{"formula": "orthorhombic Gd3Co3Ga", "sg": "Cmcm", "xc": "r2SCAN meta-GGA", "computed band gap [eV]": 0.00}
{"formula": "tetragonal La2Pt2O5", "sg": "P4_2/m", "case": "at a temperature of 300 K", "xc": "r2SCAN meta-GGA", "frequency below which heat is carried in 100 nm grains (50%) [cm-1]": 73, "frequency below which heat is carried in 100 nm grains (90%) [cm-1]": 162}
{"formula": "monoclinic Na(N2H4)2(BH4)", "sg": "Cc", "xc": "HSE06 hybrid DFT", "electronic permittivity": 2.30, "refractive index": 1.52, "birefringence": 0.018, "reflectance below the gap": 0.042, "electronic polarisability [Å³ per formula unit]": 10.8}
{"formula": "Na5CuN2", "sg": "I4/mmm", "xc": "revTPSS", "computed band gap [eV]": 0.00}
{"formula": "V3CrAl", "sg": "C2/m", "xc": "r2SCAN meta-GGA", "volume [Å³ per atom]": 13.7}
{"formula": "triclinic Au5Si", "sg": "P1", "xc": "r2SCAN meta-GGA", "interband ε2 (0.5 eV)": 45, "interband ε2 (0.75 eV)": 54, "interband ε2 (1 eV)": 46, "interband ε2 (1.25 eV)": 39, "interband ε2 (1.5 eV)": 34, "interband ε2 (2 eV)": 23}
{"formula": "C20H28Cd3N2O20", "sg": "P-1", "xc": "r2SCAN+rVV10", "elastic constant (C24) [GPa]": -7.6, "elastic constant (C25) [GPa]": -7.1, "elastic constant (C26) [GPa]": -28.8, "elastic constant (C34) [GPa]": -6.2, "elastic constant (C35) [GPa]": -11.1, "elastic constant (C36) [GPa]": -15.6}
{"formula": "trigonal CsPbTlCl6", "sg": "P312", "xc": "r2SCAN+SOC", "computed smallest direct gap [eV]": 2.535}